First-principles data

Compound  Space group  Theory  Total magnetic moment [μB per formula unit]
Al1 Ca1 Rh1  #62  r2SCAN  0.00
Ca1 Ga2 Pt4  #136  PBEsol  0.00